At the DFT (PBEsol) level, Ru₃Rh (Pmm2) shows a volume of 13.4 Å³/atom. At the PET-OMat-S (machine-learned potential) level, Ba₂PtNi₃ (R3̄m) (uniaxially strained by -2% along [0001]) shows a volume of 19.3 Å³/atom. According to r²SCAN+U, MgMnWO₆ (P4₂nm) has a volume of 10.3 Å³/atom. According to HSE06 hybrid DFT, Y₄SnSbS₂ (P2/m) has a volume of 25.4 Å³/atom.